Computed values

Sr2CuInO3S (P4/nmm) / r2SCAN / distance to the convex hull 68 meV atom⁻¹ / cohesive energy 4.72 eV atom⁻¹ / calculated density 5.55 g/cm^3
Na$_{2}$PtC$_{2}$ (No. 164), free carriers (electrons) / HSE06 + SOC / Seebeck coefficient (1e+18 cm⁻³ doping, 300 K) -397 μV K⁻¹ / Seebeck coefficient (1e+19 cm⁻³ doping, 300 K) -207 μV K⁻¹ / Seebeck coefficient (1e+20 cm⁻³ doping, 300 K) -67 μV K⁻¹